First-principles data

| formula | symmetry | system | functional | result |
|---|---|---|---|---|
| Li2LaY2Ga | P4/mmm | - | r²SCAN | elastic shear modulus 23 GPa; E 56 GPa |
| Au2Pd3Zr | Cmmm | +2% equibiaxial strain in (001), other strain components zero | r²SCAN | lowest ω_opt(Γ) (< 0 if imaginary) 69.55 cm⁻¹ |